hybrid DFT (HSE06) gives NaLi2Se9 in Imm2, No. 44 a unit cell volume (24 atoms) of 586.0 Å³ and a volume per atom of 24.41 Å³.

DFT (r2SCAN) gives Th2Hg in I4/mcm a unit cell volume of 355.4 Å³ and a number of formula units Z of 4.

PET-OMat-S (machine-learned potential) predicts that BaSi in Cmcm, No. 63 has a conventional cell volume (Z = 4) of 255.9 Å³ and a volume per atom of 31.98 Å³.

DFT (r2SCAN) gives V2MoCrN4 in P-6m2, No. 187 a volume of the conventional unit cell (Z = 1) of 70.47 Å³.

DFT-PBEsol gives LiCuO in Cmme, No. 67 a cell volume (12 atoms) of 146.4 Å³.

DFT (r2SCAN) predicts that BaThN2 in P63/mmc has a unit cell volume (Z = 2) of 157.1 Å³.

r2SCAN+SOC predicts that W3Mo3SnGe in R3, No. 146 has a cell volume V (hexagonal axes) of 381.5 Å³ and a number of atoms in the cell of 24.

DFT (r2SCAN) gives Ni3Cu in I4/mmm, No. 139 a unit cell volume (8 atoms) of 85.52 Å³ and a volume per atom of 10.69 Å³.

HSE12 predicts that WO3 in Pbcm, No. 57 has a cell volume V (Z = 4) of 220.5 Å³.

SCAN+rVV10 predicts that Na2YInI6 in R3, No. 146 has a unit-cell volume (hexagonal axes) of 1197 Å³ and a number of atoms in the cell of 30.

DFT-PBEsol gives CaMg4Ge3 in P4/mmm, No. 123 a unit-cell volume of 173.8 Å³ and a number of formula units Z of 1.

SCAN+rVV10 gives MoVS3Te in P3m1, No. 156 a cell volume (6 atoms) of 117.1 Å³.

PET-OMat-S (machine-learned potential) predicts that LaY2Li2Ag in I4mm, No. 107 has a unit cell volume (24 atoms) of 626.5 Å³.

DFT (r2SCAN) gives TiNb2Cu in P4mm a unit-cell volume (Z = 1) of 64.68 Å³.

DFT (LDA) gives Li3MoO3F3 in R3 a cell volume V (hexagonal axes) of 288.3 Å³ and a number of formula units Z of 3.

DFT (r2SCAN) predicts that MgNiGe in Cmcm, No. 63 has a cell volume V of 348.0 Å³ and a number of atoms in the cell of 24.